the study of a defect in HSE06 (with r²SCAN+rVV10's lattice and size correction) run on ScSBr [Pmmn, #59], vacant S site finished: HSE06 donor ionization energy = 0.61 eV, HSE06-calculated depth of the deepest sulfur vacancy defect level, measured from the nearer of the VBM and CBM = 1.11 eV